- rhombohedral In3 Se3 Te1 (R3̄): r2SCAN+rVV10 total spin moment per formula unit 0.00 μB
- orthorhombic In1 O5 Ru1 Ti2 (Cmcm): r2SCAN+U net magnetic moment 0.14 μB/formula unit
- monoclinic Mn2 Na3 S4 (C2): DFT (r2SCAN) total magnetic moment per formula unit 0.00 μ_B
- calcium ferrite-type NaV₂O₄: r2SCAN+U total magnetic moment per formula unit 3.00 μB